Calculated properties

r²SCAN+U shifted to the HSE06 gap run on MgMn3O7 (R-3) finished: onset of direct absorption at 1 per μm = 3.78 eV, calculated onset above band gap = 0.16 eV, onset of direct absorption at 10 per μm = 3.95 eV, direct absorption at 589 nm = 0.00 per μm, efficiency of an ideal solar cell 0.5 μm thick by direct absorption = 0.3 %
r²SCAN+rVV10 shifted to the HSE06 gap run on C7H6N4 (P2_1/c, No. 14) finished: onset of direct absorption at 1 per μm = 4.19 eV, calculated onset above band gap = 0.01 eV, onset of direct absorption at 10 per μm = 4.27 eV, direct absorption at 589 nm = 0.00 per μm, efficiency of an ideal solar cell 0.5 μm thick by direct absorption = 0.0 %
r²SCAN+U+rVV10 shifted to the HSE06 gap run on CoC4O4·4H2O (C2/c, No. 15) finished: onset of direct absorption at 1 per μm = 3.51 eV, calculated onset above band gap = 0.10 eV, onset of direct absorption at 10 per μm = 4.22 eV, direct absorption at 589 nm = 0.00 per μm, efficiency of an ideal solar cell 0.5 μm thick by direct absorption = 1.0 %
r²SCAN+rVV10 shifted to the HSE06 gap run on PrHBr2 (R3m, No. 160) (remark: 4f levels left out) finished: onset of direct absorption at 1 per μm = 4.62 eV, calculated onset above band gap = 0.00 eV, onset of direct absorption at 10 per μm = 4.78 eV, direct absorption at 589 nm = 0.00 per μm, efficiency of an ideal solar cell 0.5 μm thick by direct absorption = 0.0 %
r²SCAN+rVV10 shifted to the HSE06 gap run on C2H2Cs2N10 (P2_12_12_1, No. 19) finished: onset of direct absorption at 1 per μm = 5.45 eV, calculated onset above band gap = 0.05 eV, onset of direct absorption at 10 per μm = 5.69 eV, direct absorption at 589 nm = 0.00 per μm, efficiency of an ideal solar cell 0.5 μm thick by direct absorption = 0.0 %
r²SCAN shifted to the HSE06 gap run on K2Cr2SnS6 (C2/m) finished: onset of direct absorption at 1 per μm = 2.80 eV, calculated onset above band gap = 0.19 eV, onset of direct absorption at 10 per μm = 3.03 eV, direct absorption at 589 nm = 0.00 per μm, efficiency of an ideal solar cell 0.5 μm thick by direct absorption = 6.4 %
r²SCAN+rVV10 shifted to the HSE06 gap run on AcIClF (R3m) finished: onset of direct absorption at 1 per μm = 4.71 eV, calculated onset above band gap = 0.04 eV, onset of direct absorption at 10 per μm = 5.67 eV, direct absorption at 589 nm = 0.00 per μm, efficiency of an ideal solar cell 0.5 μm thick by direct absorption = 0.0 %
r²SCAN shifted to the HSE06 gap run on Zn5SeS4 (I-4m2, No. 119) finished: onset of direct absorption at 1 per μm = 3.10 eV, calculated onset above band gap = 0.05 eV, onset of direct absorption at 10 per μm = 4.36 eV, direct absorption at 589 nm = 0.00 per μm, efficiency of an ideal solar cell 0.5 μm thick by direct absorption = 3.5 %
r²SCAN shifted to the HSE06 gap+SOC run on RbPaO2S (P4mm) finished: onset of direct absorption at 1 per μm = 3.20 eV, calculated onset above band gap = 0.20 eV, onset of direct absorption at 10 per μm = 3.58 eV, direct absorption at 589 nm = 0.00 per μm, efficiency of an ideal solar cell 0.5 μm thick by direct absorption = 2.5 %
r²SCAN+rVV10 shifted to the HSE06 gap run on K(NH3)2I (C2/c, No. 15) finished: onset of direct absorption at 1 per μm = 4.88 eV, calculated onset above band gap = 0.07 eV, onset of direct absorption at 10 per μm = 5.62 eV, direct absorption at 589 nm = 0.00 per μm, efficiency of an ideal solar cell 0.5 μm thick by direct absorption = 0.0 %
r²SCAN+rVV10 shifted to the HSE06 gap run on Tl3GdI6 (C2, No. 5) finished: onset of direct absorption at 1 per μm = 4.33 eV, calculated onset above band gap = 1.04 eV, onset of direct absorption at 10 per μm = 4.59 eV, direct absorption at 589 nm = 0.00 per μm, efficiency of an ideal solar cell 0.5 μm thick by direct absorption = 0.2 %
r²SCAN+U+rVV10 shifted to the HSE06 gap run on KCaMnBr5 (C2/c, No. 15) finished: onset of direct absorption at 1 per μm = 5.29 eV, calculated onset above band gap = 0.08 eV, onset of direct absorption at 10 per μm = 5.71 eV, direct absorption at 589 nm = 0.00 per μm, efficiency of an ideal solar cell 0.5 μm thick by direct absorption = 0.0 %
r²SCAN+U+rVV10 shifted to the HSE06 gap run on titanium(II) bromide (P-3m1, No. 164) finished: onset of direct absorption at 1 per μm = 2.81 eV, calculated onset above band gap = 0.21 eV, onset of direct absorption at 10 per μm = 2.83 eV, direct absorption at 589 nm = 0.00 per μm, efficiency of an ideal solar cell 0.5 μm thick by direct absorption = 5.0 %
r²SCAN+rVV10 shifted to the HSE06 gap run on guanidinium tribromocadmate (C2/c, No. 15) finished: onset of direct absorption at 1 per μm = 4.60 eV, calculated onset above band gap = 0.12 eV, onset of direct absorption at 10 per μm = 5.18 eV, direct absorption at 589 nm = 0.00 per μm, efficiency of an ideal solar cell 0.5 μm thick by direct absorption = 0.0 %
r²SCAN shifted to the HSE06 gap run on K3PaF8 (I4/mmm, No. 139) finished: onset of direct absorption at 1 per μm = 6.92 eV, calculated onset above band gap = 0.17 eV, onset of direct absorption at 10 per μm = 7.00 eV, direct absorption at 589 nm = 0.00 per μm, efficiency of an ideal solar cell 0.5 μm thick by direct absorption = 0.0 %
r²SCAN shifted to the HSE06 gap run on RbBa2TaO5 (Immm, No. 71) finished: onset of direct absorption at 1 per μm = 5.21 eV, calculated onset above band gap = 0.42 eV, onset of direct absorption at 10 per μm = 5.45 eV, direct absorption at 589 nm = 0.00 per μm, efficiency of an ideal solar cell 0.5 μm thick by direct absorption = 0.0 %
r²SCAN shifted to the HSE06 gap run on weberite-type Ho3TaO7 (remark: 4f levels left out) finished: onset of direct absorption at 1 per μm = 5.50 eV, calculated onset above band gap = 0.39 eV, onset of direct absorption at 10 per μm = 6.03 eV, direct absorption at 589 nm = 0.00 per μm, efficiency of an ideal solar cell 0.5 μm thick by direct absorption = 0.0 %
r²SCAN shifted to the HSE06 gap run on RaAl2Sb2O7 (R32) finished: onset of direct absorption at 1 per μm = 4.79 eV, calculated onset above band gap = 0.28 eV, onset of direct absorption at 10 per μm = 4.80 eV, direct absorption at 589 nm = 0.00 per μm, efficiency of an ideal solar cell 0.5 μm thick by direct absorption = 0.0 %
r²SCAN shifted to the HSE06 gap run on Ho3Si3O10F (P2_1/c, No. 14) (remark: 4f levels left out) finished: onset of direct absorption at 1 per μm = 7.61 eV, calculated onset above band gap = 0.59 eV, onset of direct absorption at 10 per μm = 8.11 eV, direct absorption at 589 nm = 0.00 per μm, efficiency of an ideal solar cell 0.5 μm thick by direct absorption = 0.0 %
r²SCAN shifted to the HSE06 gap run on K2NaPdF6 (I4/mmm, No. 139) finished: onset of direct absorption at 1 per μm = 3.31 eV, calculated onset above band gap = 0.61 eV, onset of direct absorption at 10 per μm = 3.54 eV, direct absorption at 589 nm = 0.00 per μm, efficiency of an ideal solar cell 0.5 μm thick by direct absorption = 2.0 %
r²SCAN+U shifted to the HSE06 gap run on β-LVOP finished: onset of direct absorption at 1 per μm = 3.72 eV, calculated onset above band gap = 0.32 eV, onset of direct absorption at 10 per μm = 5.11 eV, direct absorption at 589 nm = 0.00 per μm, efficiency of an ideal solar cell 0.5 μm thick by direct absorption = 0.7 %
r²SCAN shifted to the HSE06 gap run on La3SiN3Se2 (R-3, No. 148) finished: onset of direct absorption at 1 per μm = 3.27 eV, calculated onset above band gap = 0.15 eV, onset of direct absorption at 10 per μm = 3.61 eV, direct absorption at 589 nm = 0.00 per μm, efficiency of an ideal solar cell 0.5 μm thick by direct absorption = 2.4 %
r²SCAN shifted to the HSE06 gap+SOC run on Li2Ba2UO6 (R-3m) finished: onset of direct absorption at 1 per μm = 4.21 eV, calculated onset above band gap = 0.37 eV, onset of direct absorption at 10 per μm = 5.56 eV, direct absorption at 589 nm = 0.00 per μm, efficiency of an ideal solar cell 0.5 μm thick by direct absorption = 0.1 %
r²SCAN+rVV10 shifted to the HSE06 gap run on C14H10ClNO3S (P-1, No. 2) finished: onset of direct absorption at 1 per μm = 4.59 eV, calculated onset above band gap = 0.98 eV, onset of direct absorption at 10 per μm = 4.69 eV, direct absorption at 589 nm = 0.00 per μm, efficiency of an ideal solar cell 0.5 μm thick by direct absorption = 0.1 %
r²SCAN shifted to the HSE06 gap run on RbLiTb2S4 (Cmcm, No. 63) (remark: 4f levels left out) finished: onset of direct absorption at 1 per μm = 3.22 eV, calculated onset above band gap = 0.42 eV, onset of direct absorption at 10 per μm = 3.77 eV, direct absorption at 589 nm = 0.00 per μm, efficiency of an ideal solar cell 0.5 μm thick by direct absorption = 2.6 %
r²SCAN+rVV10 shifted to the HSE06 gap run on CsCdInCl6 (P312, No. 149) finished: onset of direct absorption at 1 per μm = 5.40 eV, calculated onset above band gap = 0.30 eV, onset of direct absorption at 10 per μm = 5.78 eV, direct absorption at 589 nm = 0.00 per μm, efficiency of an ideal solar cell 0.5 μm thick by direct absorption = 0.0 %
r²SCAN shifted to the HSE06 gap run on NaLaNb2O7 (I-4m2, No. 119) finished: onset of direct absorption at 1 per μm = 4.30 eV, calculated onset above band gap = 1.23 eV, onset of direct absorption at 10 per μm = 5.09 eV, direct absorption at 589 nm = 0.00 per μm, efficiency of an ideal solar cell 0.5 μm thick by direct absorption = 0.2 %
r²SCAN+rVV10 shifted to the HSE06 gap run on CsTlSnS3 (P-1, No. 2) finished: onset of direct absorption at 1 per μm = 3.03 eV, calculated onset above band gap = 0.33 eV, onset of direct absorption at 10 per μm = 3.24 eV, direct absorption at 589 nm = 0.00 per μm, efficiency of an ideal solar cell 0.5 μm thick by direct absorption = 3.7 %
r²SCAN+U+rVV10 shifted to the HSE06 gap run on MnV5Cl12 (C2/m, No. 12) finished: onset of direct absorption at 1 per μm = 4.17 eV, calculated onset above band gap = 0.23 eV, onset of direct absorption at 10 per μm = 5.41 eV, direct absorption at 589 nm = 0.00 per μm, efficiency of an ideal solar cell 0.5 μm thick by direct absorption = 0.0 %
r²SCAN shifted to the HSE06 gap run on NaCa4(BO3)3 (Ama2, No. 40) finished: onset of direct absorption at 1 per μm = 6.62 eV, calculated onset above band gap = 0.71 eV, onset of direct absorption at 10 per μm = 7.59 eV, direct absorption at 589 nm = 0.00 per μm, efficiency of an ideal solar cell 0.5 μm thick by direct absorption = 0.0 %
r²SCAN+U shifted to the HSE06 gap run on KVO(PO4) (Pna21) finished: onset of direct absorption at 1 per μm = 3.07 eV, calculated onset above band gap = 0.22 eV, onset of direct absorption at 10 per μm = 4.95 eV, direct absorption at 589 nm = 0.00 per μm, efficiency of an ideal solar cell 0.5 μm thick by direct absorption = 3.9 %
r²SCAN shifted to the HSE06 gap run on MgPdF6 (R-3) finished: onset of direct absorption at 1 per μm = 4.31 eV, calculated onset above band gap = 0.09 eV, onset of direct absorption at 10 per μm = 4.52 eV, direct absorption at 589 nm = 0.00 per μm, efficiency of an ideal solar cell 0.5 μm thick by direct absorption = 0.0 %